Crystal, Space group, Case, Method, Remark, Result
Co2PdGe2, P4/mbm, -, DFT (r2SCAN), -, colour CIELAB (L*) 72; colour CIELAB (a*) 4; colour CIELAB (b*) 4; colour CIELAB (C*) 6
Pr4FeSn8, Pmm2, "j: 0.4, double counting: following, bands: pbesol, kelvin: 600", "PBEsol+DMFT at 600 K with J = 0.4 eV, paramagnetic", 4f levels left out; 4f moments left out, "paramagnet's gap by DMFT 0.0 eV; mass enhancement by DMFT 1.28; electronic heat capacity coefficient γ by DMFT, per formula unit 31.3 mJ/(mol K²); paramagnet's largest lasting local moment along one axis by DMFT 0.68 μB; largest instantaneous local moment along one axis by DMFT 1.678 μB"
Be3Mn4Ge3O12S, P-43n, at 300 K, r2SCAN+U, -, frequency below which heat is carried in 100 nm grains (50%) 69 cm-1; frequency below which heat is carried in 100 nm grains (90%) 157 cm-1
Fe2Ga, Pnma, -, DFT (r2SCAN), -, nearest neighbours (Fe–Ga) 2.51 Å
Ni2AuZn3, P4/mmm, -, hybrid DFT (HSE06), -, density of states within about 0.2 eV of the Fermi level 0.245 states/eV per atom
Ta2CrB2, P4/mbm, -, DFT (r2SCAN), -, volume 11 Å³ per atom
La2RhCuZn4, Amm2, -, DFT (r2SCAN), -, elastic constant (C44) 15.3 GPa; elastic constant (C55) 28.5 GPa; elastic constant (C66) 58.7 GPa
TaFeAgO6, P312, -, MACE-MPA-0 (machine-learned potential), -, lowest optical phonon at the zone centre (negative if imaginary) 79.06 cm⁻¹
Al2SnTe, I-42d, -, r2SCAN+rVV10, -, nearest neighbours (Al–Sn) 2.63 Å; nearest neighbours (Al–Te) 2.75 Å
CsRbHgBr4, P21/m, -, r2SCAN+rVV10, -, "electrons per atom (filled shells, Br 4p) 5.6; band centre from the valence band top (filled shells, Br 4p) -1.24 eV"
CrMnSb2, P-3m1, -, DFT (r2SCAN), -, calculated band gap with spin-orbit coupling 0.00 eV
langbeinite-type Cs2Mg2W3O12, -, -, hybrid DFT (HSE06), -, energy of formation -2.4 eV per atom
wurtzite ZnO, P63mc, O vacancy, hybrid DFT (HSE06), further charges may be stable, transition level above valence band (+2/0) 1.51 eV; transition level below conduction band (+2/0) 1.02 eV
AlBAsSb, Pmm2, "(001) biaxial strain, ε = +0.5%", DFT (PBEsol), -, volume 21 Å³ per atom
TiAu5Zn4, Pmmm, -, DFT (r2SCAN), -, shear modulus 26.6 GPa; Young's modulus 75.0 GPa; Poisson ratio 0.41; density 13.5 g/cm³; hydrostatic bulk modulus 138 GPa; universal anisotropy index 5.6
Mg8RuPd2, Immm, -, DFT (r2SCAN), -, unscreened plasma energy of free electrons 4.71 eV; least unscreened plasma energy over polarisations 3.70 eV; lowest plasmon 12.38 eV; plasmonic quality −ε1/ε2 at 633 nm 0.28; sunlight absorbed by an opaque piece 35 %; daylight through a 10 nm film 23 %